[r²SCAN+rVV10] amorphous In9As34Se57 (remark: a learned potential made the glass): harmonic heat capacity (100 K) = 0.219 J/(g K), harmonic heat capacity (150 K) = 0.260 J/(g K), harmonic heat capacity (200 K) = 0.279 J/(g K), harmonic heat capacity (250 K) = 0.288 J/(g K), harmonic heat capacity (300 K) = 0.294 J/(g K), harmonic heat capacity (400 K) = 0.300 J/(g K)
[HSE] La2GeAt2 in P-3m1: computed layer band gap = 0.71 eV